First-principles data

Task: estimate the r2SCAN+U result for Cu₂CoO₄ in R3m.
Answer: total spin moment 4.00 μB per formula unit

Q: What does HSE06 hybrid DFT give for GaAl₃N₄ in Pm?
A: The total spin moment is 0.00 μB per formula unit.

Task: estimate the r2SCAN+rVV10 result for Ca₃Zn₂As₂Se₂ in R3̄m.
Answer: total spin moment 0.00 μB per formula unit

Q: What does r2SCAN meta-GGA give for Sr3Bi2Se6 in Cmcm?
A: The total spin moment is 0.00 μB per formula unit.

Task: estimate the r2SCAN meta-GGA result for Cr₄Ga in I4/m.
Answer: total spin moment 0.00 μB per formula unit

Q: What does DFT (PBE) give for Lu₄Co₇Ni₃Ga₄ in R3̄m (remark: another spin order may be lower)?
A: The total spin moment is 5.31 μB per formula unit.

Q: What does PBEsol+SOC give for Co₆ZnGaPb₄ in P6/mmm (remark: doubtful; another spin order may be lower)?
A: The total spin moment is 3.75 μB per formula unit.

Task: estimate the r2SCAN+U result for KUGeO₅ in C2/c.
Answer: total spin moment 0.00 μB per formula unit